Computed values

At the r2SCAN meta-GGA level, tetragonal Sr<sub>2</sub>ZnIn<sub>8</sub> in No. 123 shows a Zn–In nearest-neighbor distance of 2.88 Å, a nearest-neighbour In–In distance of 3.04 Å and a Sr–In nearest-neighbor distance of 3.35 Å. According to r2SCAN meta-GGA, Nb3VRu2 in Cmmm has an EFG tensor eigenvalue V<sub>zz</sub> for V of -3.67 ×10²¹ V/m², an EFG asymmetry parameter η at the V site of 0.08, a magnitude of e²qQ/h at the V site of 4.62 MHz, a max. NQR freq. (V) of 0.989 MHz, an EFG tensor eigenvalue V<sub>zz</sub> for Ru of 3.42 ×10²¹ V/m² and an EFG asymmetry parameter η at the Ru site of 0.01. According to r²SCAN with the gap of HSE06, with independent particles, MgHf2CoNi2Sb2As in P3m1 has a k (film, λ = 365 nm) of 2.14 and a film refractive index at 365 nm of 3.94. According to r2SCAN meta-GGA, monoclinic AgZn<sub>6</sub>Al<sub>5</sub> in No. 12 has a compression modulus of 90 GPa.